Calculated properties

Task: estimate the HISS result for V2SnWS8 [Pmm2, No. 25].
Answer: net magnetization 0.18 μB/atom

Task: estimate the r2SCAN meta-GGA result for ZnMnSe2 [R3m].
Answer: net magnetization 0.00 μB/atom

Q: What does HSE06 hybrid DFT give for MnRhPtZn [F-43m, No. 216]?
A: The net magnetization is 1.22 μB/atom.

Task: estimate the r2SCAN meta-GGA result for Sr2Pb2EuCu3O8 [P4/mmm, No. 123].
Answer: net magnetization 0.00 μB/atom

Task: estimate the DFT (PBEsol) result for MnFePdNi [Pmmm, No. 47].
Answer: net magnetization 0.00 μB/atom

Q: What does r2SCAN meta-GGA give for LiAu14Zn10In3 [P6_3/mmc, No. 194]?
A: The net magnetization is 0.00 μB/atom.

Q: What does r2SCAN meta-GGA give for CaLa2Rh [R-3m, No. 166]?
A: The net magnetization is 0.11 μB/atom.

Task: estimate the vdW-DF3-opt2 result for 1T-TiS2 [P-3m1].
Answer: net magnetization 0.00 μB/atom